DFT results

## PNS (No. 24)
DFT-HSE06 results
theoretical band gap: 3.60 eV

## Hg3In2Se5I2 (P1)
DD-RSH-CAM with spin-orbit coupling results
theoretical band gap: 1.65 eV

## ThYLa₆ (No. 123)
DFT-r2SCAN results
theoretical band gap: 0.00 eV

## ZnSiN2 (P3m1), +1% biaxial strain in the (10-10) plane
DFT-HSE06 results
theoretical band gap: 1.93 eV